Calculated properties

Compound & Symmetry & Case & Functional & Remark & no-phonon line energy for electron trapping by the defect in charge state 0 [eV] & Relaxation energy for electron capture in charge state 0 [eV] & Average phonon energy ⟨ħω⟩ for electron trapping at a defect of charge 0 [meV] & Lower bound on the HR factor for electron capture at charge 0 & Classical CC-diagram barrier to nonradiative electron trapping by a defect of charge 0 [eV] & Vertical emission energy for radiative electron capture by the 0 state [eV] \\
\hline
Lu2Ge2O7 & P-1 & Al on Ge's site, site 2i at 0.3 0.33 0.73 & r2SCAN with HSE06 band edges & further charges may be stable & 4.05 & 1.24 & 51 & 24.2 & 1.60 & 2.81 \\